First-principles data

1. SnPb3S2Se2 (Cmmm, orthorhombic), P = 2 GPa: PET-MAD-S 1.6 (machine-learned potential) wavenumber of the lowest-lying optical phonon at the Brillouin zone centre (negative if imaginary) -85.82 cm^-1
2. UAg3Br2F6 (C2/m, monoclinic): HSE06 calculated Eg^dir 2.94 eV